MS2 gives cubic AuFeV₆ (space group #200) a conventional cell volume (8 atoms) of 105.2 Å³.
r2SCAN meta-GGA predicts that NiCu6Sn (space group P4/nmm) has a conventional cell volume of 199.5 Å³ and a number of atoms in the cell of 16.
DFT (PBEsol) predicts that rhombohedral AlTlPAs (space group #160) has a conventional cell volume (hexagonal axes) of 597.3 Å³ and a number of formula units Z of 6.
PET-MAD-S 1.6 (machine-learned potential) predicts that tetragonal Rb₂SCl₄IBr (space group #107) has a conventional cell volume (18 atoms) of 551.4 Å³.
DFT (PBEsol) predicts that monoclinic Ta₂Ca₂O₇ (space group #4) has a conventional cell volume of 556.8 Å³, a number of formula units Z of 4 and a volume per atom of 12.65 Å³.
DFT (PBEsol) gives monoclinic Ag₂Y₂Ba₂SeS₅ (space group #8) a conventional cell volume of 579.4 Å³ and a number of atoms in the cell of 24.
r2SCAN meta-GGA predicts that NaLi3BaB6O12 (space group R-3) has a conventional cell volume (hexagonal axes, 138 atoms) of 1438 Å³ and a volume per atom of 10.42 Å³.
r2SCAN meta-GGA predicts that trigonal Pd₄NiBi₂Te₄ (space group #156) has a conventional cell volume (Z = 1) of 247.8 Å³.
r2SCAN+D3(BJ) predicts that AuS2I (space group C2221) has a conventional cell volume (Z = 4) of 460.2 Å³.
HSE06+D3 gives Ti₄AlN₃ MAX phase a conventional cell volume (16 atoms) of 170.4 Å³.
DFT (PBEsol) gives Ni8InSn2 (space group Immm) a conventional cell volume (22 atoms) of 291.6 Å³.
DFT (PBE) gives AlGa3P4 (space group P-43m) a conventional cell volume of 167.7 Å³ and a number of formula units Z of 1.
PET-OMAD-S (machine-learned potential) predicts that tetragonal MoHf₃N₄ (space group #139) has a conventional cell volume of 175.9 Å³ and a number of atoms in the cell of 16.
PBE+D3 gives RbCuTe (space group P4/nmm) a conventional cell volume of 176.1 Å³, a number of formula units Z of 2 and a volume per atom of 29.35 Å³.
r2SCAN+rVV10+SOC predicts that orthorhombic PtCaH₄ (space group #71) has a conventional cell volume of 126.9 Å³ and a number of atoms in the cell of 12.
r2SCAN meta-GGA gives monoclinic Lu₄ScLa₃S₁₂ (space group #6) a conventional cell volume (20 atoms) of 472.5 Å³ and a volume per atom of 23.63 Å³.